Calculations on cubic FePtAl2 in Fm-3m, cubic with r2SCAN yield a volume of the conventional unit cell of 211.2 Å³ and a number of atoms in the cell of 16. Calculations on HoTaC2 in R-3m with PBEsol yield a volume of the conventional unit cell (hexagonal axes) of 152.3 Å³, a number of formula units Z of 3 and a volume per atom of 12.69 Å³. Calculations on tetragonal calcium acetylide (CaC2) in I4/mmm, tetragonal with SCAN yield a volume of the conventional unit cell (6 atoms) of 94.68 Å³. With r2SCAN, we obtain for monoclinic Ga3AlPN3 in Pm, monoclinic a volume of the conventional unit cell (Z = 1) of 104.6 Å³. Calculations on ScTe2 in Immm with PBEsol yield a volume of the conventional unit cell of 311.1 Å³ and a number of formula units Z of 4. With PBE, we obtain for tetragonal Ba2TiTaO6 in P4/mmm, tetragonal a volume of the conventional unit cell (10 atoms) of 136.9 Å³. With HSE06+D3, we obtain for orthorhombic YBiTiO5 in Pnma, orthorhombic a volume of the conventional unit cell of 436.8 Å³ and a number of formula units Z of 4. With PBE, we obtain for orthorhombic platinum monosilicide in Pnma, orthorhombic a volume of the conventional unit cell (8 atoms) of 123.4 Å³ and a volume per atom of 15.43 Å³. With PET-OMat-S (machine-learned potential), we obtain for L12 NiAu3 in Pm-3m, cubic a volume of the conventional unit cell (Z = 1) of 64.64 Å³. With MS2, we obtain for monoclinic Tl2Y2S3O in Pm, monoclinic a volume of the conventional unit cell of 194.7 Å³ and a number of atoms in the cell of 8. Calculations on tetragonal Ba4Ta7O15 in P4/mmm, tetragonal with r2SCAN yield a volume of the conventional unit cell of 350.0 Å³ and a number of formula units Z of 1. Calculations on orthorhombic Nb2Ru4CuAl3 in Amm2, orthorhombic with PET-MAD-S 1.6 (machine-learned potential) yield a volume of the conventional unit cell of 287.5 Å³, a number of atoms in the cell of 20 and a volume per atom of 14.37 Å³. With r2SCAN, we obtain for Rb2Zn2PAs in P-6m2 a volume of the conventional unit cell of 163.4 Å³ and a number of formula units Z of 1. With PET-OMat-S (machine-learned potential), we obtain for monoclinic Zn4SeTe2S in Cm, monoclinic a volume of the conventional unit cell of 410.0 Å³, a number of formula units Z of 2 and a volume per atom of 25.62 Å³. Calculations on triclinic RbTlPb2S3 in P-1, triclinic with r2SCAN+rVV10 yield a volume of the conventional unit cell (Z = 2) of 423.4 Å³. Calculations on V3Si2O8 in C2 with r2SCAN+U yield a volume of the conventional unit cell (Z = 4) of 524.7 Å³. With PBE, we obtain for trigonal ScBN2 in P3m1, trigonal a volume of the conventional unit cell of 41.26 Å³ and a number of formula units Z of 1. Calculations on cubic ScRhNiZn in F-43m, cubic with HSE06 yield a volume of the conventional unit cell of 227.6 Å³, a number of formula units Z of 4 and a volume per atom of 14.22 Å³. Calculations on BaSrBe4N4 in I422 with r2SCAN yield a volume of the conventional unit cell of 254.6 Å³ and a number of formula units Z of 2. With r2SCAN, we obtain for cubic Y3InO6 in Ia-3, cubic a volume of the conventional unit cell of 1160 Å³ and a number of formula units Z of 8. Calculations on triclinic C7H7NO3Te in P-1, triclinic with r2SCAN+D3(BJ) yield a volume of the conventional unit cell (38 atoms) of 403.5 Å³ and a volume per atom of 10.62 Å³. With PBE, we obtain for tetragonal LuV2Zn9 in I41/amd, tetragonal a volume of the conventional unit cell (48 atoms) of 773.3 Å³ and a volume per atom of 16.11 Å³. With r2SCAN, we obtain for cubic Sc3Ga5O12 in Ia-3d, cubic a volume of the conventional unit cell of 1706 Å³ and a number of atoms in the cell of 160. With rev-vdW-DF2, we obtain for Th2AsI2 in R-3m a volume of the conventional unit cell (hexagonal axes, 15 atoms) of 503.0 Å³ and a volume per atom of 33.53 Å³.